Simulation summary

r2SCAN+rVV10 run on Ba2HOBr in P3m1, at 300 K finished: lattice thermal conductivity within one 100 nm grain (a) = 3.5 W/(m K), lattice thermal conductivity within one 100 nm grain (b) = 3.5 W/(m K), lattice thermal conductivity within one 100 nm grain (c) = 2.4 W/(m K)
r2SCAN with spin–orbit coupling run on LaTeCl in P4/nmm, tetragonal (remark: The undoped crystal's own electrons and holes change the coefficient by 10 μV/K or more up to 10¹⁹ per cm³ at 900 K, and the second set's often at heavier doping and lower temperature too. Those values hang on the gap, and on giving electrons and holes the same relaxation time. r2SCAN usually makes a gap too narrow. HSE06 gives these bands a gap of 0.89 eV) finished: undoped carriers of each sign (600 K) = 4.7e+16 per cm³, undoped carriers of each sign (900 K) = 8.9e+17 per cm³